Crystal, Space group, Method, Vibrational entropy (50 K) [J/(mol K)], Vibrational entropy (100 K) [J/(mol K)], Vibrational entropy (200 K) [J/(mol K)], Vibrational entropy (298 K) [J/(mol K)], Vibrational entropy (600 K) [J/(mol K)], Vibrational entropy (1000 K) [J/(mol K)]
triclinic Y2GeO4(CO3), "P-1, #2", r2SCAN meta-GGA, 10, 45, 125, 194, 344, 473
tetragonal strontium orthogermanate (Sr2GeO4), "I4/mmm, #139", r2SCAN meta-GGA, 7.0, 34.3, 96.6, 147.7, 256.2, 342.3
Li5AlS4, P21/m, r2SCAN meta-GGA, 13, 55, 153, 232, 391, 516
rhombohedral Ag2Cr3SbS8, "R-3m, #166", r2SCAN meta-GGA, 36, 116, 272, 391, 620, 795